La (Im-3m); DFT-r2SCAN; mean Bader basin volume (La) 38.3 Å³
Bi2O4Pd (I4cm); DFT-r2SCAN; mean Bader basin volume (Bi) 24.5 Å³; mean Bader basin volume (Pd) 14.2 Å³; mean Bader basin volume (O) 13.1 Å³
LiBiCdF6 (P-31c); DFT-r2SCAN; mean Bader basin volume (Li) 3.0 Å³; mean Bader basin volume (Bi) 17.6 Å³; mean Bader basin volume (Cd) 14.3 Å³; mean Bader basin volume (F) 15.4 Å³
Sr3Ge2Si2 (Immm); DFT-r2SCAN; mean Bader basin volume (Sr) 20.9 Å³; mean Bader basin volume (Ge) 34.4 Å³; mean Bader basin volume (Si) 25.8 Å³